Calculated properties

At the r²SCAN level, tetragonal Au1 Li3 O3 (P42/mnm) shows a ⟨q_Bader⟩(Li) of 0.89 e, a ⟨q_Bader⟩(Au) of 1.03 e and a ⟨q_Bader⟩(O) of -1.23 e.
According to r²SCAN, orthorhombic Cu2 Ni1 (Cmcm) has a ⟨q_Bader⟩(Ni) of -0.05 e and a ⟨q_Bader⟩(Cu) of 0.03 e.
According to r²SCAN, hexagonal Se2 Ti6 Zn1 (P-62m) has a ⟨q_Bader⟩(Ti) of 0.89 e, a ⟨q_Bader⟩(Zn) of -1.88 e and a ⟨q_Bader⟩(Se) of -1.74 e.
At the r²SCAN level, monoclinic Al3 Au7 La2 (P2/m) shows a ⟨q_Bader⟩(La) of 1.68 e, a ⟨q_Bader⟩(Au) of -1.09 e and a ⟨q_Bader⟩(Al) of 1.43 e.
At the r²SCAN level, monoclinic Ag1 Cu3 (C2/m) shows a ⟨q_Bader⟩(Cu) of 0.04 e and a ⟨q_Bader⟩(Ag) of -0.11 e.
At the r²SCAN level, HfZr3O8 (P-1) shows a ⟨q_Bader⟩(Hf) of 2.73 e, a ⟨q_Bader⟩(Zr) of 2.69 e and a ⟨q_Bader⟩(O) of -1.35 e.
According to r²SCAN, cubic Co7 Ge6 Hf4 (Im-3m) has a ⟨q_Bader⟩(Hf) of 1.69 e, a ⟨q_Bader⟩(Co) of -0.44 e and a ⟨q_Bader⟩(Ge) of -0.61 e.
According to r²SCAN+rVV10, rhombohedral Fr1 Gd1 S2 (R-3m) has a ⟨q_Bader⟩(Fr) of 0.79 e, a ⟨q_Bader⟩(Gd) of 1.95 e and a ⟨q_Bader⟩(S) of -1.37 e.
At the r²SCAN level, tetragonal Bi2 Br1 In1 O4 (P4/mmm) shows a ⟨q_Bader⟩(Bi) of 1.85 e, a ⟨q_Bader⟩(In) of 2.01 e, a ⟨q_Bader⟩(O) of -1.25 e and a ⟨q_Bader⟩(Br) of -0.73 e.
At the r²SCAN+U level, Cu2MgMn4(PO4)6 (P1) shows a ⟨q_Bader⟩(Cu) of 1.34 e, a ⟨q_Bader⟩(Mg) of 1.78 e, a ⟨q_Bader⟩(Mn) of 1.95 e, a ⟨q_Bader⟩(P) of 3.89 e and a ⟨q_Bader⟩(O) of -1.48 e.
According to r²SCAN, monoclinic Al1 La2 Mg3 Ni2 (Cm) has a ⟨q_Bader⟩(La) of 1.06 e, a ⟨q_Bader⟩(Mg) of 1.15 e, a ⟨q_Bader⟩(Ni) of -2.60 e and a ⟨q_Bader⟩(Al) of -0.12 e.
At the r²SCAN level, Ba5Pt (Cm) shows a ⟨q_Bader⟩(Ba) of 0.41 e and a ⟨q_Bader⟩(Pt) of -2.03 e.